r2SCAN run on La6N5 [P-3m1], spin-orbit: if heavy finished: r2SCAN square-wire resistivity ρ (w = 8 nm, T = 300 K, any SOC correction included) = 100.3 micro-ohm cm
r2SCAN run on Zr5C3As2 [R-3m, no. 166] finished: r2SCAN square-wire resistivity ρ (w = 8 nm, T = 300 K, any SOC correction included) = 36.0 micro-ohm cm, Drude relaxation time at 300 K (r2SCAN, with any spin-orbit correction) = 8.7 fs, Ziman resistivity ρ_e-ph at T = 77 K (r²SCAN plus SOC correction, if any) = 3.32 micro-ohm cm, Drude plasma energy at the r2SCAN level, with any correction for the spin-orbit interaction = 4.00 eV, temperature coefficient of the phonon-limited resistivity at 300 K (r2SCAN, with any spin-orbit correction) = 0.423 % per K, r2SCAN electrical resistivity anisotropy ratio (max/min, including any SOC correction) = 5.96